Calculated properties

LaCdPO (R-3m)
functional: r2SCANh
computed electronic band gap: 2.16 eV

HfZr3O (Pm-3m)
functional: DFT (r2SCAN)
computed electronic band gap: 0.00 eV

rhombohedral Ga3AlB3N7 (R3m, No. 160), at 12 GPa
functional: DFT-PBEsol
computed electronic band gap: 2.58 eV

scheelite-type BiAsO4
functional: DFT-PBEsol
computed electronic band gap: 2.90 eV

tetragonal VO(PO4) (P4/n, No. 85)
functional: r2SCAN+rVV10
computed electronic band gap: 2.33 eV

tetragonal Ag8HgZn15B8O32 (I-4, No. 82)
functional: r2SCANh
computed electronic band gap: 1.67 eV

ScPt2Si2 (P4/nmm), (100) surface, 9.7 Å film
functional: hybrid DFT (HSE06)
computed electronic band gap: 0.00 eV

Ga3Al2N3Sb2 (R3m)
functional: hybrid DFT (HSE06)
computed electronic band gap: 0.00 eV